Computed values

hybrid DFT (HSE06) gives Sr2CaO3 (strontium calcium oxide) in No. 164 a volume of 16 Å³/atom.